Simulation summary

[r2SCAN meta-GGA] PuMgAsN (R-3m): cohesive energy = 4.25 eV/atom, density = 7.90 g/cm³, formation energy with spin-orbit coupling = -1.127 eV/atom
[rev-vdW-DF2] Tl3AsSeS2 (Cm): computed smallest direct gap = 0.896 eV
[r²SCAN+rVV10] C12H8O10P2W2 (P-1): cohesive energy with spin-orbit coupling = 5.33 eV/atom
[r2SCAN meta-GGA] CsPt3O6 (Cmcm), (312)-oriented surface: surface energy = 0.35 J/m²